Formula, Space group, Case, Method, Sommerfeld constant [mJ/(mol K²)]
Nb₂TaVGe₄Sb₄, I4mm, -, PBEsol+DMFT, 11.83
NiPdAl, P4/mbm, 1:1 superlattice, PBEsol+DMFT, 4.836
MgSiCo₂, Fm-3m, -, PBEsol+DMFT, 4.544
Rh2Pt7, P-31m, -, PBEsol+DMFT, 46.071
WNi₂Si₂, I4/mmm, -, PBEsol+DMFT, 3.110
TiCuAu₈, C2/m, -, PBEsol+DMFT, 12.57
ReCoIn, I4mm, in the unit cell of MnCoIn, PBEsol+DMFT, 10.599
Ta5Cr3, P4/mmm, on the lattice of Ta5Mo3, PBEsol+DMFT, 28.320
NiCuTe, -, "(001) film, about 12 Å thick (on the ordered crystal's own axes)", PBEsol+DMFT, 5.997
Co₃Ni₃Ru₂, Pmmm, -, PBEsol+DMFT, 44.152
ruthenium monoboride (RuB), P-6m2, -, PBEsol+DMFT, 1.384
InTi₄NiSe₈, F-43m, -, PBEsol+DMFT, 58.18
molybdenum diarsenide (MoAs₂), P6₃/mmc, -, PBEsol+DMFT, 1.227
Ni2CrS4, I-42m, -, PBEsol+DMFT, 17.584
Ta₂Nb₅(110), I4/mmm, slab thickness = 6.9 Å, PBEsol+DMFT, 22.498
CoPdSi(100), P4/nmm, slab thickness = 7.0 Å, PBEsol+DMFT, 8.688